First-principles data

Q: What does HSE06+D3 give for rock-salt LaS?
A: The TO phonon at Γ is 286 cm⁻¹.

Q: What does vdW-DF-cx give for rock-salt KBr?
A: The TO phonon at Γ is 113 cm⁻¹.
In experiments on it, the zone-centre TO phonon is 113 cm⁻¹ (infrared reflectivity oscillator fit).